With r2SCAN shifted to the HSE06 gap, we obtain for potassium selenate tellurate (K2(H6TeO6)(SeO4)) (C2/c) a refractive index at 589 nm for light polarized along b of 1.59, a refractive index (589 nm, nearly ⊥ ab plane) of 1.60 and a 589 nm refractive index along an indicatrix axis inclined at 6° to a of 1.61.
With r2SCAN+rVV10 shifted to the HSE06 gap, we obtain for hafnium(IV) sulfide (HfS2) (P63/mmc) a refractive index at 589 nm (E ⊥ c) of 3.08 and a refractive index for 589 nm light polarised parallel to the c-axis of 2.62. Measurements on HfS2 (P-3m1) find a refractive index of 2.49.
Calculations on the potassium cadmium phosphide KCdP (P4/nmm) with r2SCAN+rVV10 shifted to the HSE06 gap yield a refractive index at 589 nm (E ⊥ c) of 3.23 and a refractive index for 589 nm light polarised parallel to the c-axis of 3.14.
Calculations on PbYbF7 (P21) with r2SCAN shifted to the HSE06 gap yield a 589 nm refractive index along an indicatrix axis inclined at 11° to a of 1.49, a refractive index at 589 nm for light polarized along b of 1.50 and a refractive index at 23° from [001] at a wavelength of 589 nm of 1.51.
With r2SCAN+rVV10 shifted to the HSE06 gap, we obtain for C16H15NO4S (P-1) a refractive index at 31° from [001] at a wavelength of 589 nm of 1.64, a 589 nm refractive index along an indicatrix axis inclined at 27° to a of 1.90 and a refractive index n at 35° from [010] (λ = 589 nm) of 1.96.
Calculations on K2Zr(OH)6 (R-3) with r2SCAN shifted to the HSE06 gap yield a refractive index at 589 nm (E ⊥ c) of 1.64 and a refractive index for 589 nm light polarised parallel to the c-axis of 1.66.
With r2SCAN shifted to the HSE06 gap, we obtain for the lithium magnesium zinc arsenide Li2MgZnAs2 (P-4m2) a refractive index at 589 nm (E ⊥ c) of 3.31 and a refractive index for 589 nm light polarised parallel to the c-axis of 3.30.
With r2SCAN+rVV10 shifted to the HSE06 gap, we obtain for C19H14F3OP (P-1) a 589 nm refractive index along an indicatrix axis inclined at 27° to a of 1.75, a refractive index n at 20° from [010] (λ = 589 nm) of 1.82 and a refractive index at 48° from [001] at a wavelength of 589 nm of 1.86.
With r2SCAN shifted to the HSE06 gap, we obtain for dipotassium acetylide (K2C2) (I41/acd) a refractive index at 589 nm (E ⊥ c) of 1.64 and a refractive index for 589 nm light polarised parallel to the c-axis of 1.54.
With r2SCAN+U shifted to the HSE06 gap, we obtain for LaNiPoO6 (C2) a refractive index at 31° from [001] at a wavelength of 589 nm of 2.12, a 589 nm refractive index along an indicatrix axis inclined at 33° to a of 2.29 and a refractive index at 589 nm for light polarized along b of 2.38.
With r2SCAN+U shifted to the HSE06 gap, we obtain for MnTiGeO6 (P42nm) a refractive index at 589 nm (E ⊥ c) of 2.47 and a refractive index for 589 nm light polarised parallel to the c-axis of 2.63.
Calculations on EuCm(PO4)2 (I-4m2) with r2SCAN shifted to the HSE06 gap yield a refractive index at 589 nm (E ⊥ c) of 1.83 and a refractive index for 589 nm light polarised parallel to the c-axis of 1.92.
With r2SCAN+rVV10 shifted to the HSE06 gap, we obtain for the barium silver zirconium sulfide BaAg2ZrS4 (I222) a refractive index along the a axis at 589 nm of 2.77, a refractive index at 589 nm for light polarized along b of 2.92 and a refractive index for 589 nm light polarised parallel to the c-axis of 2.83.
With r2SCAN+rVV10 shifted to the HSE06 gap, we obtain for Rb2NpO2Cl4 (C2/m) a refractive index at 41° from [001] at a wavelength of 589 nm of 1.73, a 589 nm refractive index along an indicatrix axis inclined at 31° to a of 1.75 and a refractive index at 589 nm for light polarized along b of 1.78.
Calculations on the sodium cerium bromide Na2CeBr6 (R-3) with r2SCAN+rVV10 shifted to the HSE06 gap yield a refractive index at 589 nm (E ⊥ c) of 2.02 and a refractive index for 589 nm light polarised parallel to the c-axis of 2.00.
Calculations on Lu2Ti2O5Se2 (I4/mmm) with r2SCAN shifted to the HSE06 gap yield a refractive index at 589 nm (E ⊥ c) of 2.70 and a refractive index for 589 nm light polarised parallel to the c-axis of 3.07.